compound	symmetry	case	theory	remark	result
CoGeZr	No. 62	-	r2SCAN meta-GGA	-	bulk modulus B_0 149 GPa
ordered Mg0.5Hg0.5Se	No. 115	substitutional Cr impurity at the Mg site	r2SCAN+rVV10 with HSE06 band edges	further charges may be stable	number of unpaired electrons per defect of charge +2 2; number of unpaired electrons per defect of charge +1 3; number of unpaired electrons per defect of charge 0 4
As2Co2O8Ra	No. 148	-	r2SCAN+U	-	m* of holes parallel to the (001) plane 9.8 m_e
MnSbTi	No. 129	-	r2SCAN meta-GGA	-	lowest zone-center optical phonon frequency (negative if imaginary) 107.8 cm^-1